Calculations on ordered AgIn₀.₅Al₀.₅TeSe (P1, #1) with MACE-MPA-0 (machine-learned potential) yield a lowest zone-center optical phonon frequency (negative if imaginary) of 29.07 cm^-1. Calculations on Si substituting for Ga complexed with N substituting for As in GaAs with r2SCAN yield an E(+/-) - E_VBM of 0.93 eV. Calculations on the 99Ru Mössbauer effect in SnIrRuSc (F-43m, #216) with r2SCAN yield a Ru Mössbauer shift δ (w.r.t. Ru metal) of -0.67 mm/s and an eQV_zz(Ru) of 0.00 mm/s. With r2SCAN, we obtain for Ti₂SrAs₂O (P4/mmm, #123) a plasma energy of 1.13 eV, an rms band velocity at the Fermi level of 1.97 ×10⁵ m/s, a figure of merit ρ0λ of 79.4 ×10⁻¹⁶ Ω m², a lowest free-carrier plasma energy of 0.84 eV, a max. plasma freq. of 1.26 eV and a resistivity scaling figure of merit ρλ for the best axis of 68.2 ×10⁻¹⁶ Ω m². With HSE06 + spin-orbit coupling, we obtain for holes in MgB2C2 (Cmce) a S at carrier concentration 1e+18 cm⁻³ and T = 600 K of 713 μV/K, a S at carrier concentration 1e+19 cm⁻³ and T = 600 K of 515 μV/K, a S at carrier concentration 1e+20 cm⁻³ and T = 600 K of 318 μV/K and a S at carrier concentration 1e+21 cm⁻³ and T = 600 K of 128 μV/K. Calculations on RhPdLi₂F₈ (Cmmm, #65) with r2SCAN yield a distance to the convex hull of 16 meV/atom, an atomization energy per atom of 3.81 eV/atom and a ρ of 4.60 g cm⁻³. With r²SCAN + spin-orbit coupling, we obtain for CuAlOSe (P4/nmm) (remark: The undoped crystal's own electrons and holes change the coefficient by 10 μV/K or more up to 10²¹ per cm³ at 300 K, up to 10²¹ at 600 K and up to 10²¹ at 900 K, and the second set's often at heavier doping and lower temperature too. Those values hang on the overlap, and on giving electrons and holes the same relaxation time. r2SCAN can close a real gap. HSE06 gives these bands no gap) a 300 K thermoelectric power (TEP) without doping of 39 μV/K, a 600 K thermoelectric power (TEP) without doping of 49 μV/K and a 900 K thermoelectric power (TEP) without doping of 49 μV/K. With r2SCAN, we obtain for Ir₂Si (Pnma, #62) a bulk modulus B of 303 GPa. With r²SCAN+rVV10, we obtain for the 121Sb Mössbauer spectrum of AuSbTe (P3m1) an antimony isomer shift referenced to InSb of -3.25 mm/s, an eQV_zz(Sb) of -0.85 mm/s, a principal component of the electric field gradient at the antimony site of 1.94 ×10²¹ V/m² and an asymmetry parameter η of the Sb EFG tensor of 0.00. With LDA, we obtain for the (10-10) surface of IrMn₅ (P-62m, #189) (11.3 Å film) a work function Φ of 4.23 eV. Calculations on IrClBr₃ (Cc, #9) with r²SCAN+D3(BJ) yield a density of states N(E) averaged over approximately EF ± 0.2 eV of 0.565 states/eV per atom, a spin polarisation in the vicinity of the Fermi level of -62.51 % and a maximum local spin moment of 0.426 μ_B. Calculations on Ag₃Ho₂CsTe₅ (Cmcm, #63) with r²SCAN+rVV10 shifted to the HSE06 gap (remark: 4f levels left out) yield a calculated blueshift of the absorption onset from the bandgap of 0.46 eV, an energy at which direct absorption first reaches 10 per micrometre of 2.55 eV, an α at 589 nm (direct transitions only) of 0.97 per μm and an ideal PCE at 0.5 μm absorber thickness (direct transitions only) of 16.5 %.